Calculated properties

At the rev-vdW-DF2 level, TaHfSe2Te2 [P2/m] shows a bulk modulus of 33 GPa. At the DFT-r2SCAN level, Ba2MgZn5 [P1] shows a bulk modulus of 33 GPa. At the MACE-MPA-0 (machine-learned potential) level, CaYO4 (calcium yttrium oxide) [Cm] shows a bulk modulus of 94 GPa. According to rVV10, Ti2SiBiTe2 [P-4m2] has a bulk modulus of 77 GPa.